Computed values

LDA gives YZnGa (space group P63mc, #186) a unit-cell volume (Z = 2) of 112.3 Å³ and a volume per atom of 18.72 Å³.
PET-OMat-S (machine-learned potential) gives In6PSb5 (space group Pmm2, #25) a cell volume of 416.2 Å³ and a number of formula units Z of 1.
PBEsol predicts that Cd4ZnS4Te (space group I-4m2, #119) has a unit cell volume (20 atoms) of 503.4 Å³.
PBEsol gives FeNiB2 (space group Pmc21, #26) a unit cell volume (Z = 2) of 61.41 Å³ and a volume per atom of 7.676 Å³.
PBE predicts that CsCl-type AuLi (space group Pm-3m, #221) has a unit cell volume (Z = 1) of 30.57 Å³ and a volume per atom of 15.28 Å³.
r²SCAN gives SrTaSO7 (space group Cm) a cell volume V of 1024 Å³ and a number of atoms in the cell of 80.
r2SCAN+U gives Cs2Co2O5 (space group Cmc21, #36) a unit cell volume of 704.2 Å³ and a number of formula units Z of 4.
r2SCAN+rVV10 predicts that GaGeSe (space group R-3m) has a unit cell volume (hexagonal axes, Z = 6) of 433.3 Å³ and a volume per atom of 24.07 Å³.
r2SCAN+rVV10 predicts that Li2HgSnSe4 (space group Pmn21, #31) has a unit cell volume (Z = 2) of 414.6 Å³.
PBEsol predicts that Ba2Y2Ag2S2Te3Se (space group Cm, #8) has a unit cell volume of 652.3 Å³ and a number of formula units Z of 2.
PET-MAD-S 1.6 (machine-learned potential) predicts that Cs3RbCu2P2 (space group Pm, #6) has a volume of the unit cell of 254.5 Å³ and a number of formula units Z of 1.
MACE-MPA-0 (machine-learned potential) predicts that Al2Ti2O7 (space group C2/m, #12) has a cell volume V of 258.8 Å³ and a number of atoms in the cell of 22.